[DFT-HSE06] SrTi2O5 (Cmcm, no. 63), (100) slab, terminated by SrTi2O5 over SrTi2O5, from the bulk band edges: valence band maximum below the vacuum level = 6.41 eV